DFT results

Calculations on MnAl4C4 (P63/mmc) with r²SCAN yield a magnetic moment of 0.00 μB/formula unit.
With r2SCAN+rVV10, we obtain for CeRbTe2 (R-3m) a magnetic moment of 0.00 μB/formula unit.
Calculations on F6Fr2GdK (P-1) with r²SCAN yield a magnetic moment of 7.0 μB/formula unit.
Calculations on AgCuSc4 (P4/mmm) with vdW-DF-cx yield a magnetic moment of 0.00 μB/formula unit.
Calculations on Gd3NOSe2 (C2/m) with r²SCAN (remark: the magnetic order is undecided) yield a magnetic moment of 0.00 μB/formula unit.
Calculations on Co4Ge2MnTi (I41/amd) with r²SCAN yield a magnetic moment of 7.00 μB/formula unit.
With r2SCAN+rVV10, we obtain for AlSi2Te6Tl (P1) a magnetic moment of 0.00 μB/formula unit.
With r²SCAN, we obtain for Al5MnPd4 (P4/mmm) (remark: other calculations of this phase find no net moment) a magnetic moment of 3.38 μB/formula unit.
Calculations on HgNpO8Te2 (C2/m) with r2SCAN+rVV10 yield a magnetic moment of 0.00 μB/formula unit.
Calculations on YAsS (Pnma) with r2SCAN+rVV10 yield a magnetic moment of 0.00 μB/formula unit.
With r²SCAN, we obtain for CaGeNRu2 (Cmcm) a magnetic moment of 0.00 μB/formula unit.
Calculations on ZrTiTe3 (P21/m) with r²SCAN (remark: the magnetic order is undecided) yield a magnetic moment of 0.00 μB/formula unit.
With HSE06+D3, we obtain for Ag2HgPbSe2Te2 (C2) a magnetic moment of 0.00 μB/formula unit.
Calculations on CaHfAs2 (R-3m) with r²SCAN yield a magnetic moment of 0.00 μB/formula unit.
Calculations on MoNi12Sn3 (P4/mmm) with r²SCAN yield a magnetic moment of 0.67 μB/formula unit.
With r2SCAN+rVV10, we obtain for CGa3N3Si (Pm) a magnetic moment of 0.00 μB/formula unit.